Calculated properties

When PtAgGa4 (space group P4/mmm) is calculated with SevenNet-l3i5 (machine-learned potential), the volume of the unit cell (6 atoms) is 118.1 Å³.